Simulation summary

Calculations on GaSbO4 in Cmmm (at 600 K) with DFT (r2SCAN) yield a median speed (heat carriers along the worst direction) of 2.7 km/s and a median lifetime (heat carriers along the worst direction) of 5.1 ps. Calculations on rhombohedral SmRbO2 in R-3m (T/K = 600) with DFT (r2SCAN) yield a median speed (heat carriers along the worst direction) of 1.8 km/s and a median lifetime (heat carriers along the worst direction) of 5.1 ps. With DFT (r2SCAN), we obtain for orthorhombic Dy2OS2 in Pnma (T/K = 300) a median speed (heat carriers along the worst direction) of 1.8 km/s and a median lifetime (heat carriers along the worst direction) of 34 ps. With DFT (r2SCAN), we obtain for monoclinic WScN3 in P21/m (T/K = 300) a median speed (heat carriers along the worst direction) of 2.0 km/s and a median lifetime (heat carriers along the worst direction) of 23 ps. Calculations on orthorhombic LiNa3P2O7 in C2221 (T/K = 300) with DFT (r2SCAN) yield a median speed (heat carriers) of 2.3 km/s. With DFT (r2SCAN), we obtain for rhombohedral PrKO2 in R-3m (T/K = 600) a median speed (heat carriers along the best direction) of 2.3 km/s and a median lifetime (heat carriers along the best direction) of 2.5 ps. With DFT (r2SCAN), we obtain for orthorhombic MgNa2SiO4 in Pna21 (T/K = 300) a median speed (heat carriers) of 3.1 km/s. With r²SCAN+rVV10, we obtain for monoclinic ordered SnTe0.25S0.75 in Pm (T/K = 300) a median speed (heat carriers along the best direction) of 1.2 km/s and a median lifetime (heat carriers along the best direction) of 5.7 ps.